Calculated properties

| Compound | Method | Remark | Result |
|---|---|---|---|
| hexagonal NbN (10-10) covered by tetragonal ZrAl3 (001) | r2SCAN+rVV10 | - | work of separation per unit area 3.45 J m⁻²; smallest cross-interface atomic separation 1.88 angstrom; CPD -1.18 eV |
| tetragonal Li2CN2 (213) covered by cubic Cr3Si (100) | r2SCAN+rVV10 | this method failed a lab check: work of separation | work of separation per unit area 1.21 J m⁻² |
| cubic AlP (110) covered by cubic LiZnN (110) | r2SCAN+rVV10 | - | work of separation per unit area 1.41 J m⁻²; smallest cross-interface atomic separation 1.75 angstrom; potential step due to the interface dipole -2.12 eV |
| Fm-3m RbF(100) on I4/mmm Bi2O2Se(112) | r2SCAN+rVV10 | - | work of separation per unit area 0.388 J m⁻²; smallest cross-interface atomic separation 2.35 angstrom; potential step due to the interface dipole -1.49 eV |